Computed values

| Crystal | Symmetry | System | Method | Remark | Result |
|---|---|---|---|---|---|
| wurtzite ZnO | P63mc | Si on Zn's site | DFT-HSE06 | - | magnetic moment (q = +2) 0 μB |
| quartz (SiO2) | #154 | C_O-Na_i | DFT-HSE06 | C_O–Na_i(+2) may not be converged | magnetic moment (q = +2) 1 μB |
| theta-Al2O3 | C2/m | vacancy of Al next to interstitial H | DFT-HSE06 | another spin is within 0.1 eV | magnetic moment (q = +1) 3 μB |
| GaAs | - | S_As | DFT-HSE06 | - | magnetic moment (q = +1) 0 μB |
| c-BN | - | Mg_B-Mg_B | DFT-HSE06 | - | magnetic moment (q = 0) 2 μB; magnetic moment (q = -1) 1 μB; magnetic moment (q = -2) 0 μB |
| bixbyite In2O3 | - | Si_In-Zn_In | DFT-HSE06 | - | magnetic moment (q = +1) 1 μB; magnetic moment (q = 0) 0 μB |
| AlN | - | Li_Al-O_N | DFT-HSE06 | - | magnetic moment (q = 0) 1 μB; magnetic moment (q = -1) 0 μB |
| m-ZrO2 | - | C_O-Cl_O | DFT-HSE06 | a level of C_O–Cl_O may be missing | magnetic moment (q = +4) 1 μB; magnetic moment (q = +3) 0 μB; magnetic moment (q = -1) 0 μB; magnetic moment (q = -2) 1 μB |
| Ge | - | Sn_Ge-F_i | DFT-HSE06 | - | magnetic moment (q = +1) 0 μB; magnetic moment (q = -1) 0 μB |
| 4H-SiC | - | P_Si-V_C | DFT-HSE06 | - | magnetic moment (q = +3) 0 μB; magnetic moment (q = +2) 1 μB; magnetic moment (q = +1) 0 μB; magnetic moment (q = 0) 1 μB; magnetic moment (q = -1) 0 μB |
| 2H-MoS2 | - | P_S | DFT-HSE06 | - | magnetic moment (q = -1) 0 μB |
| InGaZnO4 | #10 | N_O-V_In, ordered alloy phase | DFT-HSE06 | N_O–v_In(+2) may not be converged | magnetic moment (q = +2) 0 μB |
| HfSiO4 | #141 | P_Si-P_Si | DFT-HSE06 | - | magnetic moment (q = +2) 0 μB; magnetic moment (q = 0) 0 μB; magnetic moment (q = -2) 0 μB |
| polar orthorhombic HfO2 | #29 | Si_Hf-V_O | DFT-HSE06 | - | magnetic moment (q = +2) 0 μB; magnetic moment (q = +1) 1 μB; magnetic moment (q = 0) 0 μB; magnetic moment (q = -1) 1 μB; magnetic moment (q = -2) 0 μB; magnetic moment (q = -3) 1 μB |
| wurtzite GaN | P63mc | As on N's site next to a vacancy of Ga | DFT-HSE06 | As_N–v_Ga can rearrange into a lower defect | magnetic moment (q = -1) 0 μB; magnetic moment (q = -2) 1 μB; magnetic moment (q = -3) 0 μB |
| MgO | - | Ti_Mg-V_O | DFT-HSE06 | - | magnetic moment (q = +3) 1 μB; magnetic moment (q = +1) 1 μB; magnetic moment (q = 0) 2 μB; magnetic moment (q = -1) 3 μB |
| beta-Si3N4 | #176 | Hf_Si-Si_N | DFT-HSE06 | some electrons of Hf_Si–Si_N(-3) may be the host's own | magnetic moment (q = -3) 0 μB |
| Si | - | S_Si-Te_Si | DFT-HSE06 | - | magnetic moment (q = +2) 0 μB; magnetic moment (q = +1) 1 μB; magnetic moment (q = 0) 0 μB |
| zincblende SiGe | - | As_Si-F_i, ordered alloy phase | DFT-HSE06 | - | magnetic moment (q = 0) 0 μB |
| GaP | - | N_P-Zn_Ga | DFT-HSE06 | - | magnetic moment (q = -1) 0 μB |
| α-quartz GeO2 | #152 | N_O | DFT-HSE06 | - | magnetic moment (q = +1) 2 μB; magnetic moment (q = 0) 1 μB; magnetic moment (q = -1) 0 μB |
| β-Ga2O3 | C2/m | C on O's site next to F on O's site | DFT-HSE06 | C_O–F_O(+5) may not be converged | magnetic moment (q = +5) 0 μB |
| cubic BAs | F-43m | As on B's site next to a vacancy of B | DFT-HSE06 | - | magnetic moment (q = +1) 2 μB; magnetic moment (q = 0) 1 μB; magnetic moment (q = -1) 0 μB |
| zinc-blende ZnS | F-43m | Cl on S's site next to interstitial H | DFT-HSE06 | - | magnetic moment (q = 0) 0 μB |
| rhombohedral LaAlO3 | R-3c | Ca on La's site next to a vacancy of Al | DFT-HSE06 | the host may rearrange around Ca_La–v_Al(+1); a lower state of Ca_La–v_Al(+1) may be missing; a level of Ca_La–v_Al may be missing | magnetic moment (q = +1) 1 μB |